{"compound": "SrPd₄Sn₂", "space_group": "I4/mcm", "method": "r²SCAN", "absorption of a small sphere in water (400 to 700 nm) [μm²/μm³]": 26, "absorption of a small sphere in water (700 to 1350 nm) [μm²/μm³]": 6.7}
{"compound": "β-MoGe₂", "space_group": "I4/mmm", "system": "uniaxial strain ε = +1.6% along [110]", "method": "r²SCAN", "density of states within about 0.2 eV of the Fermi level [states/eV per atom]": 0.146, "energy relative to the unstrained cell [meV/atom]": 4.061, "uniaxial stress, positive in tension [GPa]": 5.595}
{"compound": "Ca₂Ta₂O₇", "space_group": "C2/m", "system": "nitrogen replacing oxygen, 2c position, (x, y, z) = (0, 0, 0.5), growth chemical potentials minimizing the defect's E_form", "method": "r2SCAN with HSE06 band edges", "remark": "further charges may be stable", "formation energy with Fermi level in mid gap [eV]": 1.51}
{"compound": "La₄BiTe₂S", "space_group": "P2/m", "method": "r2SCAN+rVV10", "colour CIELAB (L*)": 57, "colour CIELAB (a*)": -2, "colour CIELAB (b*)": -7, "colour CIELAB (C*)": 7}